{"formula": "BaSrTi2O6", "sg": "P4/mmm", "xc": "SevenNet-0 (machine-learned potential)", "unit cell volume (10 atoms) [Å³]": 127.0}
{"formula": "Cd3Zn2S2Te3", "sg": "Imm2", "xc": "PET-OMAD-S (machine-learned potential)", "volume of the unit cell (20 atoms) [Å³]": 552.1}
{"formula": "MgCd2BeTe4", "sg": "Cm", "xc": "MACE-MPA-0+D3(BJ) (machine-learned potential)", "cell volume (Z = 2) [Å³]": 495.7, "volume per atom [Å³]": 30.98}
{"formula": "phenacite-type Ge3N4", "xc": "DFT-PBE", "volume of the conventional unit cell (14 atoms) [Å³]": 180.0}
{"formula": "Nb6MnIn", "sg": "Pm-3", "xc": "hybrid DFT (HSE06)", "unit cell volume (8 atoms) [Å³]": 137.4}
{"formula": "AgAsSe2", "sg": "R-3m", "xc": "optB88-vdW", "unit cell volume (hexagonal axes) [Å³]": 262.9, "number of atoms in the cell": 12}
{"formula": "Ca4Mg3H14", "sg": "P-62m", "xc": "DFT (r2SCAN)", "unit cell volume [Å³]": 228.9, "number of atoms in the cell": 21, "volume per atom [Å³]": 10.90}
{"formula": "NbP4O12", "sg": "Pbcn", "xc": "DFT (r2SCAN)", "conventional cell volume (Z = 4) [Å³]": 947.9}